DFT results

According to r2SCAN+rVV10, Ba2VN3 in Cmce has a density of 5.59 g/cm³, an energy above competing phases of -184 meV/atom and a cohesive energy of 5.32 eV/atom. According to HSEsol, BiAuSe2 in P-3m1 has a formation energy of -0.10 eV/atom.